CaCs2O7U2 (I4/mmm) | r2SCAN+U | U–O nearest-neighbor distance 2.00 Å | Ca–O nearest-neighbor distance 2.82 Å | Cs–O nearest-neighbor distance 3.11 Å
ClSe2Tl5 (P4/ncc) | hybrid DFT (HSE06) | theoretical lowest direct bandgap 0.71 eV | theoretical fundamental gap including spin–orbit effects 0.56 eV | theoretical minimum direct band gap with spin-orbit coupling 0.56 eV
NZnZr2 (Cmcm) | DFT (r2SCAN) | superconducting gap Δ 0.52 meV | relative spread of SC gap values 46 % | λ_L 80 nm | coherence length 87 nm | γ (with electron-phonon mass enhancement) 7.5 mJ/(K² mol of formula units) | DOS at E_F summed over both spin channels 0.49 per eV per atom
BaLi2Mg4 (I4/mmm) | DFT (r2SCAN) | bulk modulus B_0 22 GPa
NiRu4Sc5 (P4/mmm) | DFT (r2SCAN) (remark: metallic, and in good metals electrons carry most of the heat) | Pugh's ratio B/G 2.38 | longitudinal acoustic velocity 5.62 km s⁻¹ | speed of sound (transverse waves) 2.92 km s⁻¹ | average sound velocity 3.26 km s⁻¹ | Debye characteristic temperature 385 K | minimum phonon thermal conductivity 1.0 W/m-K
AsCaO6Pd (P312) | DFT (r2SCAN) | 2p orbital population per O atom (occupied states) 4.9 | mean energy of the filled oxygen 2p states measured from the Fermi level -2.80 eV
Fe2SbTe3 (Pm) | DFT (r2SCAN) | Fe-3d N(E_F) per eV per Fe atom 0.18 | Sb-5s N(E_F) per eV per Sb atom 0.023 | Sb-5p N(E_F) per eV per Sb atom 0.060 | Te-5s N(E_F) per eV per Te atom 0.006 | Te-5p N(E_F) per eV per Te atom 0.045
La2Mg4RhAg (Amm2) | DFT (r2SCAN) | ħω_p 2.89 eV | Fermi velocity v_F (rms) 3.85 ×10⁵ m/s | product of electrical resistivity ρ and carrier mean free path λ 24.1 ×10⁻¹⁶ Ω m² | smallest intraband plasma frequency 2.00 eV | Drude plasma energy (maximum over directions) 3.77 eV | resistivity–mean free path product along the best axis 14.8 ×10⁻¹⁶ Ω m²
amorphous Si46Al37Y17 oxynitride with 7% N | hybrid DFT (HSE06) (remark: a learned potential made the glass) | theoretical E_gap (incl. tail states) 4.856 eV
CrF8In2 (C2/m) | r2SCAN+U | indium electric field gradient (V_zz) -6.66 ×10²¹ V/m² | quadrupole asymmetry parameter for indium 0.47 | magnitude of the In quadrupole coupling constant 124 MHz | maximum indium nuclear quadrupole resonance (NQR) frequency 20.3 MHz | chromium electric field gradient (V_zz) 6.76 ×10²¹ V/m² | quadrupole asymmetry parameter for chromium 0.32
AlV2Zn (P4/mmm) | r2SCAN+SOC | magneto-crystalline anisotropy energy density K_MCA 0.31 MJ/m³ | MAE 0.055 meV per magnetic atom
Ga7Ti3 (C2/m) | DFT (r2SCAN) | elastic constant C44 81.4 GPa | elastic constant C55 69.0 GPa | elastic constant C66 65.0 GPa | elastic constant C15 6.5 GPa | elastic constant C25 1.0 GPa | elastic constant C35 -9.6 GPa